DFT results

| formula | symmetry | theory | result |
|---|---|---|---|
| SnRh₂Ba | R3̄m, #166 | r²SCAN+D3(BJ)-ATM | cell volume V (hexagonal axes, 12 atoms) 299.6 Å³ |
| In₃HfMg₂ | Cmmm, #65 | r2SCAN | cell volume V (Z = 2) 257.8 Å³; volume per atom 21.48 Å³ |
| CdGeSbAs | Cc | r²SCAN+rVV10 | cell volume V (16 atoms) 445.8 Å³ |
| Ho2CrO2S4 | P-1 | r²SCAN+rVV10 | cell volume V (Z = 6) 976.3 Å³ |
| In₂GeBr₂I₂ | C2/m, #12 | PBEsol | cell volume V (Z = 2) 463.0 Å³ |
| ferroelectric TaLiO₃ | - | HSE06 | cell volume V (hexagonal axes) 315.3 Å³; number of formula units Z 6 |
| PbLi₄O₄ | P4̄3m, #215 | HSE06 | cell volume V 95.49 Å³; number of atoms in the cell 9 |
| IrSi₂ | Pnnm, #58 | MACE-MPA-0 (machine-learned potential) | cell volume V (6 atoms) 95.92 Å³ |